Calculated properties

formula & symmetry & theory & theoretical E_onset − Eg [eV] & photon energy hν at the 10 per micron onset of direct absorption [eV] & direct contribution to the absorption coefficient at 589 nm [per μm] & ideal PCE at 0.5 μm absorber thickness (direct transitions only) [%] \\
\hline
argentic fluoride (AgF2) & Immm & r2SCAN+rVV10 shifted to the HSE06 gap & 0.26 & 2.97 & 0.00 & 4.7 \\
PdAsO4 & C2/c & r2SCAN shifted to the HSE06 gap & 0.00 & 1.69 & 8.9 & 30.1 \\